compound  space group  theory  remark  result
La2CoCuSb4  P-4m2  PET-OMat-S (machine-learned potential)  -  cell volume V 198.0 Å³; number of atoms in the cell 8; volume per atom 24.75 Å³
nickel(II) oxide  No. 166  DFT (PBE)  -  cell volume V (hexagonal axes) 55.20 Å³; number of formula units Z 3
Ca2Rh2In  Immm  DFT (r2SCAN)  -  cell volume V 218.9 Å³; number of atoms in the cell 10
ScMoO$_{4}$  No. 12  r2SCAN+rVV10  -  cell volume V 318.7 Å³; number of formula units Z 4
BeCu$_{4}$S$_{4}$Te  No. 160  DFT (r2SCAN)  -  cell volume V (hexagonal axes) 538.3 Å³; number of formula units Z 3
ordered Ge$_{0.75}$Si$_{0.25}$  No. 115  DFT (PBEsol)  -  cell volume V 88.71 Å³; number of atoms in the cell 4
Ir2Pb2O7  Fd-3m  DFT (PBEsol)  -  cell volume V 1082 Å³; number of formula units Z 8
anti-NiAs-type niobium mononitride  -  DFT (PBE)  doubtful  cell volume V 42.60 Å³; number of atoms in the cell 4
Sn$_{3}$SeS$_{5}$  No. 146  HSE06+D3(BJ)  -  cell volume V (hexagonal axes, Z = 3) 601.2 Å³
TiZrSe4  Imma  PBE+rVV10L  -  cell volume V (24 atoms) 574.3 Å³
ZnGeN2  P-6m2  PET-OMAD-S (machine-learned potential)  -  cell volume V (4 atoms) 43.94 Å³
Cs$_{2}$AgAuF$_{8}$  No. 69  DFT (r2SCAN)  -  cell volume V 1016 Å³; number of formula units Z 4
LaRhGa  No. 129  DFT (PBEsol)  -  cell volume V 130.0 Å³; number of formula units Z 2
ZrTiN  No. 12  DFT (r2SCAN)  -  cell volume V 172.8 Å³; number of formula units Z 4
HfFe$_{2}$Al  No. 225  rVV10  -  cell volume V (16 atoms) 221.1 Å³; volume per atom 13.82 Å³
BiVO4  P3221  DFT (PBE)  -  cell volume V 331.9 Å³; number of atoms in the cell 18